Computed values

According to PET-OMat-S (machine-learned potential), PtNiSi₂ (space group Pmn2₁, #31) has a conventional cell volume of 110.6 Å³, a number of atoms in the cell of 8 and a volume per atom of 13.83 Å³.
According to vdW-DF3-opt2, B₆P (space group R-3m, #166) has a unit-cell volume (hexagonal axes, 42 atoms) of 365.8 Å³ and a volume per atom of 8.710 Å³.
According to r2SCAN, WMo (space group Fd-3m, #227) has a volume of the unit cell of 252.4 Å³ and a number of formula units Z of 8.
According to LDA, CaTiO₃ (space group Pnma, #62) has a volume of the conventional unit cell of 214.8 Å³ and a number of formula units Z of 4.
According to r2SCAN, ScNb₄C₄N (space group I4/mmm, #139) has a unit cell volume (Z = 2) of 225.2 Å³.
According to r2SCAN, Co₃P (space group I-4, #82) has a volume of the conventional unit cell of 340.5 Å³ and a number of formula units Z of 8.
At the HSE06 level, CuAl3P2S2 (space group P-4m2) shows a unit cell volume of 156.7 Å³ and a number of formula units Z of 1.
At the PBEsol level, V₁₀CrMo (space group C2/m, #12) (remark: doubtful: it relaxed to a cell whose proportions differ from the given one's by over 8%) shows a volume of the unit cell (Z = 2) of 311.1 Å³ and a volume per atom of 12.96 Å³.
According to r2SCAN+rVV10, NaAlTe₂ (space group I4/mcm, #140) has a volume of the unit cell of 458.7 Å³ and a number of atoms in the cell of 16.
At the r2SCAN level, Co₃CuAl₃ (space group Cm, #8) (remark: doubtful) shows a unit-cell volume (Z = 2) of 175.0 Å³.
At the rev-vdW-DF2 level, 3R-ZrCl2 (space group R3m) shows a unit-cell volume (hexagonal axes) of 192.0 Å³, a number of formula units Z of 3 and a volume per atom of 21.33 Å³.
At the r2SCAN level, Sc₂VRu₅B₂ (space group P4/mbm, #127) shows a conventional cell volume of 259.6 Å³, a number of atoms in the cell of 20 and a volume per atom of 12.98 Å³.
According to r2SCAN, YbCdGe (space group P-62m) has a volume of the unit cell (Z = 3) of 200.2 Å³ and a volume per atom of 22.25 Å³.
At the r2SCAN+rVV10 level, CoBTe₃ (space group P4/nmm, #129) shows a volume of the unit cell of 227.4 Å³ and a number of formula units Z of 2.
At the PBE+U level, Fe4As2O9 (space group P21/c) shows a volume of the unit cell of 402.0 Å³ and a number of formula units Z of 2.
According to r2SCAN, Zr₉Pt₁₁ (space group I4/m, #87) has a cell volume V (40 atoms) of 741.6 Å³.